AlCa₂O₆V (space group P2₁/c); DFT-r2SCAN; electron density of states mass: 4.0 m_e; effective density of conduction states at 300 K: 2e+20 per cm³; distance to the next conduction band: 0.00 eV; hole mass: 2.8 m_e; hole density of states mass: 9.7 m_e; effective density of valence states at 300 K: 7.6e+20 per cm³
Zn2BeO3 (space group Imm2), Li on Be's site; r2SCAN with HSE06 band edges (remark: further charges may be stable); unpaired electrons (charge 0): 1; unpaired electrons (charge -1): 0.00
Cu2ZnSnS4 (space group I-4); DFT-HSE06; theoretical least direct gap: 1.31 eV; theoretical band gap with spin-orbit coupling: 1.31 eV; theoretical least direct gap with spin-orbit coupling: 1.31 eV
melt-quenched amorphous indium zinc silicon oxide (Zn/(In+Zn+Si) = 0.25, Si/(In+Zn+Si) = 0.13); r2SCAN+rVV10 (remark: a learned potential made the glass); harmonic heat capacity (100 K): 0.187 J/(g K); harmonic heat capacity (150 K): 0.268 J/(g K); harmonic heat capacity (200 K): 0.329 J/(g K); harmonic heat capacity (250 K): 0.375 J/(g K); harmonic heat capacity (300 K): 0.408 J/(g K); harmonic heat capacity (400 K): 0.451 J/(g K)
C₁₃H₁₄CoN₂O₈S₂ (space group P1̄); r2SCAN+rVV10; formation energy: -0.5 eV/atom
Be₄CoNi₃ (space group R3); DFT-r2SCAN; volume: 9 Å³/atom
CuInV4S8 (space group I-4m2); DFT-r2SCAN; elastic constant (C11): 157 GPa; elastic constant (C12): 59.1 GPa; elastic constant (C13): 72.5 GPa; elastic constant (C33): 118 GPa; elastic constant (C44): 50.3 GPa; elastic constant (C66): 37.5 GPa
GeRh₅Si₂ (space group Pbam); DFT-r2SCAN; states at the Fermi level: 0.53 per eV per atom
Ge₄MoNb (space group C2/m); DFT-HSE06 (remark: doubtful: it includes the strain energy of another functional's geometry); formation energy: -0.2 eV/atom
trigonal CaCd₂As₂ (101̄1) deposited on tetragonal AuI (001); r2SCAN+rVV10; work of separation: 0.28 J/m²; shortest distance across: 3.22 Å; interface dipole: 0.24 eV
wurtzite AlN (space group P63mc), Zn on Al's site next to Zr on Al's site; DFT-HSE06; binding energy (positive if they attract) (Zn_Al(0) + Zr_Al(+1) → Zn_Al–Zr_Al(+1)): 0.17 eV; binding energy (positive if they attract) (Zn_Al(-1) + Zr_Al(+1) → Zn_Al–Zr_Al(0)): 0.65 eV; binding energy (positive if they attract) (Zn_Al(-1) + Zr_Al(0) → Zn_Al–Zr_Al(-1)): 0.20 eV
BiSbSeTe₂ (space group R3m); PBEsol+D3(BJ); theoretical smallest direct gap: 0.272 eV